First-principles data

- HfCd (P4/nmm, no. 129): r²SCAN unit-cell volume 85.16 Å³, number of atoms in the cell 4
- Hf2Zr2VMoNi2 (I4mm, no. 107): r²SCAN unit cell volume (Z = 2) 277.1 Å³
- BaZrAg (P4/nmm, no. 129): GGA-PBEsol unit cell volume (6 atoms) 175.5 Å³
- Ag3Mn3VTe8 (R-3m, no. 166): PET-OMat-S (machine-learned potential) cell volume (hexagonal axes, Z = 3) 1151 Å³
- SiGe (P3m1, no. 156): PET-OMat-S (machine-learned potential) volume of the conventional unit cell 175.7 Å³, number of formula units Z 4
- K10Na5Al5H26 (Imm2): r²SCAN unit cell volume (Z = 2) 1329 Å³
- HfZr2WF12 (R-3m): GGA-PBEsol (remark: doubtful: it relaxed to a cell whose proportions differ from the given one's by over 8%) unit cell volume (hexagonal axes, Z = 3) 833.7 Å³
- YNi4P2 (P4_2/mnm, no. 136): r²SCAN unit cell volume 178.2 Å³, number of formula units Z 2
- Li2MgSiS4 (Pmn2_1, no. 31): PBE0 cell volume 322.1 Å³, number of formula units Z 2, volume per atom 20.13 Å³
- Rb3NbTe4 (I-43m, no. 217): r2SCAN+rVV10 cell volume (Z = 2) 665.8 Å³
- Ti2TaNi9 (P4/mmm): r²SCAN cell volume 139.8 Å³, number of formula units Z 1
- TiAl4 (I4/m): SOGGA unit cell volume 157.7 Å³, number of atoms in the cell 10
- BaTa2Nb2O6 (P4/mmm, no. 123): r²SCAN conventional cell volume (11 atoms) 143.2 Å³
- Ti2MnFeRuCu (Pmm2, no. 25): r²SCAN unit cell volume 163.8 Å³, number of atoms in the cell 12, volume per atom 13.65 Å³
- AuAg (Pmmn): r²SCAN cell volume (Z = 2) 69.83 Å³
- Ga5AsSb4 (Cm): PET-OMat-S (machine-learned potential) unit-cell volume 573.9 Å³, number of formula units Z 2
- ZrCoNiCu (Pmmm, no. 47): GGA-PBEsol unit cell volume 51.30 Å³, number of formula units Z 1
- BaAl2ZrSe6 (I-42m): SevenNet-0 (machine-learned potential) volume of the conventional unit cell (20 atoms) 477.4 Å³, volume per atom 23.87 Å³
- Sr7Pd24ZrO32 (Im-3, no. 204): r²SCAN cell volume V (128 atoms) 1592 Å³
- BaMgPt2Zn (I-4m2, no. 119): SCAN unit cell volume 212.8 Å³, number of atoms in the cell 10
- CuAu-ordered Ga0.5Al0.5As (P-4m2, no. 115): SevenNet-l3i5 (machine-learned potential) unit cell volume (4 atoms) 95.18 Å³, volume per atom 23.80 Å³
- Zr6Ta2Mo2C9 (R-3m, no. 166): r²SCAN unit-cell volume (hexagonal axes, Z = 3) 712.5 Å³
- Cu3PuSe3 (R-3, no. 148): r²SCAN unit-cell volume (hexagonal axes, 42 atoms) 856.4 Å³
- Mn3RhSe6 (R3, no. 146): r²SCAN conventional cell volume (hexagonal axes) 616.2 Å³, number of formula units Z 3